Computed values

orthorhombic Ca6Zn5Ge (space group Cmmm); r²SCAN; energy of formation -0.32 eV per atom
rhombohedral NaNO3 (space group R32); r²SCAN; energy of formation -1.00 eV per atom [measured: NaNO3 (R-3c): formation enthalpy -467.9 kJ/mol (298 K)]
Ti2NbAl5 (space group I4/mmm); LDA; energy of formation -0.40 eV per atom
rhombohedral CsIO3 (space group R3m); revPBE; energy of formation -0.81 eV per atom [measured: CsIO3 (phase not stated): formation enthalpy -525.9 kJ/mol (298 K)]
tetragonal Au3AgCu2 (space group P4/mmm); SG4; energy of formation -0.06 eV per atom
triclinic NiGa(BO3)2 (space group P-1); r2SCAN+U; energy of formation -2.08 eV per atom
rhombohedral Ga3AlPSb3 (space group R3m); r²SCAN; energy of formation -0.26 eV per atom
Ca2IrO3 (space group Immm); r²SCAN; energy of formation -2.24 eV per atom
monoclinic TaSe3 (space group P2_1/m); r2SCAN+rVV10; energy of formation -0.76 eV per atom
triclinic Ba2Sn3PbO6 (space group P1); r²SCAN; energy of formation -1.93 eV per atom
tetragonal Cu12Al3Ge (space group P4/mmm); r²SCAN; energy of formation -0.13 eV per atom
rhombohedral Li2MoO4 (space group R-3); r²SCAN; energy of formation -2.32 eV per atom [measured: formation enthalpy -363.36 kcal/mol, or -2.251 eV/atom (298 K)]
orthorhombic CsRbMgI4 (space group Cmmm); HSE; energy of formation -1.51 eV per atom
hexagonal Nb5Ge (space group P-62m); OFR2 (remark: doubtful: it includes the strain energy of another functional's geometry); energy of formation 0.07 eV per atom
AlB2-type TbB2; HSEsol; energy of formation -0.62 eV per atom
orthorhombic Hf(SO4)2 (space group Pnma); r²SCAN; energy of formation -2.06 eV per atom
La2GaAl2Sn (space group P-6m2); HSE (remark: doubtful: it includes the strain energy of another functional's geometry); energy of formation -0.72 eV per atom
Ba2La2Sb3 (space group I-4); r²SCAN; energy of formation -1.31 eV per atom
monoclinic Co2Cu4Al (space group C2/m); GGA-PBEsol; energy of formation -0.03 eV per atom
hexagonal CoPd2ZrO6 (space group P6_3/mcm); r2SCAN+U; energy of formation -1.40 eV per atom
cubic ScHfRuFe (space group F-43m); HSE; energy of formation -0.32 eV per atom
orthorhombic MgRhPtAu (space group Pmmm); SCAN+rVV10; energy of formation -0.46 eV per atom
rhombohedral Fr3Ag3Bi2 (space group R-3m); r2SCAN+rVV10; energy of formation -0.29 eV per atom
Na2AgRhCl6 (space group R3); r²SCAN; energy of formation -1.30 eV per atom